Simulation summary

Q: What does r²SCAN give for CaAuGa2Al (space group Imm2, #44)?
A: The single-crystal elastic constant C11 is 132 GPa, the single-crystal elastic constant C12 is 28.0 GPa, the single-crystal elastic constant C13 is 66.2 GPa, the single-crystal elastic constant C22 is 126 GPa, the single-crystal elastic constant C23 is 69.1 GPa and the single-crystal elastic constant C33 is 135 GPa.

Task: estimate the r2SCAN+rVV10 result for a-Al2O3-SiO2-P2O5 (37.1 mol% Al2O3 and 14.4 mol% P2O5, balance SiO2) (remark: a learned potential made the glass).
Answer: Born effective charge averaged over Al atoms 2.75 e, Born effective charge averaged over O atoms -1.64 e, Born effective charge averaged over P atoms 3.54 e and Born effective charge averaged over Si atoms 3.20 e